As2 S6 Sn3 (space group P-3, #147), mobile holes (h⁺) by r2SCAN + SOC (remark: The undoped crystal's own electrons and holes change the coefficient by 10 μV/K or more up to 10¹⁸ per cm³ at 600 K and up to 10¹⁹ at 900 K, and the second set's often at heavier doping and lower temperature too. Those values hang on the gap, and on giving electrons and holes the same relaxation time. r2SCAN usually makes a gap too narrow. HSE06 gives these bands a gap of 0.76 eV) → S at carrier concentration 1e+18 cm⁻³ and T = 300 K 316 uV/K, S at carrier concentration 1e+19 cm⁻³ and T = 300 K 138 uV/K, S at carrier concentration 1e+20 cm⁻³ and T = 300 K 39 uV/K